DFT results

| crystal | symmetry | method | lowest phonon frequency among zone-center optical and cell-doubling modes (dispersion-corrected r2SCAN) [cm⁻¹] |
|---|---|---|---|
| AgIn3As2Se2 | P-4m2, tetragonal | r2SCAN+rVV10 | 17 |